compound	symmetry	method	result
ZnKCsPH	Cmc21, orthorhombic	r²SCAN	conventional cell volume (20 atoms) 527.8 Å³; volume per atom 26.39 Å³
LuSc3Nb4Si4	I4mm	PBEsol	conventional cell volume (24 atoms) 440.7 Å³
LaSi3N5	P212121	r²SCAN	unit cell volume (Z = 4) 427.3 Å³
Al4Cu11Ag	P-4m2, tetragonal	PBE	cell volume 208.0 Å³; number of atoms in the cell 16